| Crystal | Symmetry | System | Method | Remark | Result |
|---|---|---|---|---|---|
| La₃ScO₆ (lanthanum scandium oxide) | R-3 | valence-band holes | r²SCAN + SOC | The holes are so heavy that they may hop rather than move in bands, which the calculation assumes | highest power factor over relaxation time (300 K) 7.6 ×10¹⁰ W/(m K² s); highest power factor over relaxation time (600 K) 8.5 ×10¹⁰ W/(m K² s); highest power factor over relaxation time (900 K) 8.5 ×10¹⁰ W/(m K² s) |
| Rb2SnI6 | Fm-3m | holes | HSE06 + SOC | - | highest power factor over relaxation time (with a coefficient of at least 100 microvolt per K, 300 K) 6.8 ×10¹⁰ W/(m K² s) |
| Al2Si2O5(OH)4 | P1 | holes | r²SCAN + SOC | The holes are so heavy that they may hop rather than move in bands, which the calculation assumes | highest power factor over relaxation time (300 K) 15 ×10¹⁰ W/(m K² s); highest power factor over relaxation time (600 K) 14 ×10¹⁰ W/(m K² s); highest power factor over relaxation time (900 K) 13 ×10¹⁰ W/(m K² s) |
| stannite-type silver zinc tin sulfide | - | free carriers (electrons) | r²SCAN + SOC | The undoped crystal's own electrons and holes change the coefficient by 10 μV/K or more up to 10¹⁸ per cm³ at 900 K, and the second set's often at heavier doping and lower temperature too. Those values hang on the gap, and on giving electrons and holes the same relaxation time. r2SCAN usually makes a gap too narrow. HSE06 gives these bands a gap of 1.34 eV | highest power factor over relaxation time (with a coefficient of at least 100 microvolt per K, 900 K) 7.6 ×10¹⁰ W/(m K² s) |
| SrCa₂Te₃ (strontium calcium telluride) | P-3m1 | valence-band holes | r²SCAN + SOC | - | highest power factor over relaxation time (300 K) 5.1 ×10¹⁰ W/(m K² s); highest power factor over relaxation time (600 K) 13 ×10¹⁰ W/(m K² s); highest power factor over relaxation time (900 K) 21 ×10¹⁰ W/(m K² s) |
| SrYScTe₄ (strontium yttrium scandium telluride) | P2/m | free carriers (electrons) | r²SCAN + SOC | The undoped crystal's own electrons and holes change the coefficient by 10 μV/K or more up to 10¹⁸ per cm³ at 600 K and up to 10¹⁹ at 900 K, and the second set's often at heavier doping and lower temperature too. Those values hang on the gap, and on giving electrons and holes the same relaxation time. r2SCAN usually makes a gap too narrow. HSE06 gives these bands a gap of 0.73 eV | highest power factor over relaxation time (with a coefficient of at least 100 microvolt per K, 300 K) 6.6 ×10¹⁰ W/(m K² s) |
| hexagonal chromium disilicide | - | valence-band holes | r²SCAN + SOC | The undoped crystal's own electrons and holes change the coefficient by 10 μV/K or more up to 10¹⁹ per cm³ at 600 K and up to 10²⁰ at 900 K, and the second set's often at heavier doping and lower temperature too. Those values hang on the gap, and on giving electrons and holes the same relaxation time. HSE06 gives these bands a gap of 1.37 eV | highest power factor over relaxation time (300 K) 16 ×10¹⁰ W/(m K² s); highest power factor over relaxation time (600 K) 45 ×10¹⁰ W/(m K² s); highest power factor over relaxation time (900 K) 63 ×10¹⁰ W/(m K² s) |
| GeTe₄Ti | Cmc2₁ | valence-band holes | HSE06 + SOC | - | highest power factor over relaxation time (with a coefficient of at least 100 microvolt per K, 300 K) 3.3 ×10¹⁰ W/(m K² s) |
| La₂MgZnS₅ (lanthanum magnesium zinc sulfide) | Cmc2₁ | free carriers (electrons) | HSE06 + SOC | - | highest power factor over relaxation time (300 K) 3.7 ×10¹⁰ W/(m K² s); highest power factor over relaxation time (600 K) 10 ×10¹⁰ W/(m K² s); highest power factor over relaxation time (900 K) 17 ×10¹⁰ W/(m K² s) |
| AsLaTe | Pnma | valence-band holes | HSE06 + SOC | - | highest power factor over relaxation time (300 K) 11 ×10¹⁰ W/(m K² s); highest power factor over relaxation time (600 K) 23 ×10¹⁰ W/(m K² s); highest power factor over relaxation time (900 K) 33 ×10¹⁰ W/(m K² s) |
| Cu₂Se₃SiTeZn | Cm | valence-band holes | HSE06 + SOC | - | highest power factor over relaxation time (300 K) 15 ×10¹⁰ W/(m K² s); highest power factor over relaxation time (600 K) 40 ×10¹⁰ W/(m K² s); highest power factor over relaxation time (900 K) 65 ×10¹⁰ W/(m K² s) |
| YBi2O4Cl | P4/mmm | electrons | r²SCAN + SOC | - | highest power factor over relaxation time (300 K) 2.4 ×10¹⁰ W/(m K² s); highest power factor over relaxation time (600 K) 6.6 ×10¹⁰ W/(m K² s); highest power factor over relaxation time (900 K) 12 ×10¹⁰ W/(m K² s) |
| ThSiO₄ (thorium silicate) | P2₁/c | valence-band holes | HSE06 + SOC | - | highest power factor over relaxation time (300 K) 7.8 ×10¹⁰ W/(m K² s); highest power factor over relaxation time (600 K) 13 ×10¹⁰ W/(m K² s); highest power factor over relaxation time (900 K) 15 ×10¹⁰ W/(m K² s) |
| 2H-AgGaO2 | P63/mmc | holes | HSE06 + SOC | - | highest power factor over relaxation time (300 K) 48 ×10¹⁰ W/(m K² s); highest power factor over relaxation time (600 K) 89 ×10¹⁰ W/(m K² s); highest power factor over relaxation time (900 K) 110 ×10¹⁰ W/(m K² s) |
| K4I2O9 | P63/mmc | electrons | r²SCAN + SOC | - | highest power factor over relaxation time (300 K) 3.4 ×10¹⁰ W/(m K² s); highest power factor over relaxation time (600 K) 7.8 ×10¹⁰ W/(m K² s); highest power factor over relaxation time (900 K) 12 ×10¹⁰ W/(m K² s) |
| intermetallic ThNiSn | F-43m | free carriers (electrons) | HSE06 + SOC | - | highest power factor over relaxation time (300 K) 22 ×10¹⁰ W/(m K² s); highest power factor over relaxation time (600 K) 50 ×10¹⁰ W/(m K² s); highest power factor over relaxation time (900 K) 79 ×10¹⁰ W/(m K² s) |
| AgCu3In4Te8 | P1 | electrons | r²SCAN + SOC | The undoped crystal's own electrons and holes change the coefficient by 10 μV/K or more up to 10¹⁸ per cm³ at 600 K and up to 10¹⁸ at 900 K, and the second set's often at heavier doping and lower temperature too. Those values hang on the gap, and on giving electrons and holes the same relaxation time. r2SCAN usually makes a gap too narrow. HSE06 gives these bands a gap of 0.75 eV | highest power factor over relaxation time (300 K) 3.8 ×10¹⁰ W/(m K² s); highest power factor over relaxation time (600 K) 14 ×10¹⁰ W/(m K² s); highest power factor over relaxation time (900 K) 25 ×10¹⁰ W/(m K² s) |
| LaIr4B4 | P42/n | holes | r²SCAN + SOC | The undoped crystal's own electrons and holes change the coefficient by 10 μV/K or more up to 10²¹ per cm³ at 300 K, up to 10²¹ at 600 K and up to 10²¹ at 900 K, and the second set's often at heavier doping and lower temperature too. Those values, of which some even have their sign reversed, hang on the overlap, and on giving electrons and holes the same relaxation time. r2SCAN can close a real gap. HSE06 gives these bands no gap | highest power factor over relaxation time (300 K) 0.18 ×10¹⁰ W/(m K² s); highest power factor over relaxation time (600 K) 0.64 ×10¹⁰ W/(m K² s); highest power factor over relaxation time (900 K) 1.9 ×10¹⁰ W/(m K² s) |
| CuLa₃S₇Si | P6₃ | valence-band holes | r²SCAN + SOC | - | highest power factor over relaxation time (300 K) 5.0 ×10¹⁰ W/(m K² s); highest power factor over relaxation time (600 K) 6.3 ×10¹⁰ W/(m K² s); highest power factor over relaxation time (900 K) 7.9 ×10¹⁰ W/(m K² s) |
| HgCd4S5 | R3m | electrons | HSE06 + SOC | - | highest power factor over relaxation time (300 K) 1.5 ×10¹⁰ W/(m K² s); highest power factor over relaxation time (600 K) 4.1 ×10¹⁰ W/(m K² s); highest power factor over relaxation time (900 K) 7.0 ×10¹⁰ W/(m K² s) |
| HfZr2Ni4Sb4 | I-42m | electrons | r²SCAN + SOC | The undoped crystal's own electrons and holes change the coefficient by 10 μV/K or more up to 10¹⁸ per cm³ at 600 K and up to 10¹⁹ at 900 K, and the second set's often at heavier doping and lower temperature too. Those values hang on the gap, and on giving electrons and holes the same relaxation time. HSE06 gives these bands a gap of 0.82 eV | highest power factor over relaxation time (300 K) 14 ×10¹⁰ W/(m K² s); highest power factor over relaxation time (600 K) 39 ×10¹⁰ W/(m K² s); highest power factor over relaxation time (900 K) 68 ×10¹⁰ W/(m K² s) |
| Bi₂ZnO₄ (bismuth zinc oxide) | C2/m | free carriers (electrons) | HSE06 + SOC | - | highest power factor over relaxation time (300 K) 7.0 ×10¹⁰ W/(m K² s); highest power factor over relaxation time (600 K) 16 ×10¹⁰ W/(m K² s); highest power factor over relaxation time (900 K) 26 ×10¹⁰ W/(m K² s) |
| ScTaO₄ (scandium tantalate) | Pnc2 | valence-band holes | r²SCAN + SOC | - | highest power factor over relaxation time (300 K) 16 ×10¹⁰ W/(m K² s); highest power factor over relaxation time (600 K) 28 ×10¹⁰ W/(m K² s); highest power factor over relaxation time (900 K) 33 ×10¹⁰ W/(m K² s) |
| BaGeN₂ | Cmce | free carriers (electrons) | r²SCAN + SOC | - | highest power factor over relaxation time (300 K) 5.6 ×10¹⁰ W/(m K² s); highest power factor over relaxation time (600 K) 16 ×10¹⁰ W/(m K² s); highest power factor over relaxation time (900 K) 26 ×10¹⁰ W/(m K² s) |
| Ba₂HfS₂Se₂ | I4/mmm | valence-band holes | r²SCAN + SOC | The undoped crystal's own electrons and holes change the coefficient by 10 μV/K or more up to 10¹⁹ per cm³ at 900 K, and the second set's often at heavier doping and lower temperature too. Those values hang on the gap, and on giving electrons and holes the same relaxation time. r2SCAN usually makes a gap too narrow. HSE06 gives these bands a gap of 1.27 eV | highest power factor over relaxation time (300 K) 15 ×10¹⁰ W/(m K² s); highest power factor over relaxation time (600 K) 32 ×10¹⁰ W/(m K² s); highest power factor over relaxation time (900 K) 42 ×10¹⁰ W/(m K² s) |
| AsGa₄Sb₃ | P-43m | valence-band holes | HSE06 + SOC | - | highest power factor over relaxation time (300 K) 4.3 ×10¹⁰ W/(m K² s); highest power factor over relaxation time (600 K) 14 ×10¹⁰ W/(m K² s); highest power factor over relaxation time (900 K) 31 ×10¹⁰ W/(m K² s) |
| LaMg3Bi3 | R-3 | electrons | r²SCAN + SOC | The undoped crystal's own electrons and holes change the coefficient by 10 μV/K or more up to 10¹⁹ per cm³ at 600 K and up to 10¹⁹ at 900 K, and the second set's often at heavier doping and lower temperature too. Those values, of which some even have their sign reversed, hang on the gap, and on giving electrons and holes the same relaxation time. r2SCAN usually makes a gap too narrow. HSE06 gives these bands a gap of 0.48 eV | highest power factor over relaxation time (300 K) 27 ×10¹⁰ W/(m K² s); highest power factor over relaxation time (600 K) 41 ×10¹⁰ W/(m K² s); highest power factor over relaxation time (900 K) 52 ×10¹⁰ W/(m K² s) |
| Pt2TeSe3 | C2/m | electrons | HSE06 + SOC | - | highest power factor over relaxation time (with a coefficient of at least 100 microvolt per K, 300 K) 9.1 ×10¹⁰ W/(m K² s) |
| Ag₃AsCa₂O₆ | C2/m | valence-band holes | HSE06 + SOC | - | highest power factor over relaxation time (with a coefficient of at least 100 microvolt per K, 300 K) 11 ×10¹⁰ W/(m K² s) |
| ZnSO4 | Pnma | electrons | HSE06 + SOC | - | highest power factor over relaxation time (300 K) 2.9 ×10¹⁰ W/(m K² s); highest power factor over relaxation time (600 K) 7.9 ×10¹⁰ W/(m K² s); highest power factor over relaxation time (900 K) 14 ×10¹⁰ W/(m K² s) |
| Ba₂O₆SbTb | Fm-3m | free carriers (electrons) | r²SCAN + SOC | - | highest power factor over relaxation time (with a coefficient of at least 100 microvolt per K, 300 K) 2.6 ×10¹⁰ W/(m K² s); highest power factor over relaxation time (with a coefficient of at least 100 microvolt per K, 600 K) 24 ×10¹⁰ W/(m K² s) |
| Ag₂In₂S₆Si | Cc | valence-band holes | r²SCAN + SOC | - | highest power factor over relaxation time (300 K) 5.9 ×10¹⁰ W/(m K² s); highest power factor over relaxation time (600 K) 14 ×10¹⁰ W/(m K² s); highest power factor over relaxation time (900 K) 20 ×10¹⁰ W/(m K² s) |